| compound | space group | functional | position of the reflectivity dip [nm] | R_min at the reflectivity dip [%] |
|---|---|---|---|---|
| YMg9Ag3 | C2/m | r2SCAN meta-GGA | 610 | 65 |
| SrCa5Mg4 | P4/mmm | r2SCAN meta-GGA | 420 | 56 |
| Sr2IrPtIn4 | Amm2 | r2SCAN meta-GGA | 540 | 45 |
| La3YBi5 | P63/mcm | r²SCAN+rVV10 | 450 | 46 |
| Sc4Ru2RhIn | R-3m, rhombohedral | r2SCAN meta-GGA | 470 | 38 |
| NbReSi | P-62m, hexagonal | r2SCAN meta-GGA | 740 | 46 |
| Sc2HfAg | P4/mmm | r2SCAN meta-GGA | 400 | 46 |
| La4SeS3 | Pm-3m | r²SCAN+rVV10 | 520 | 17 |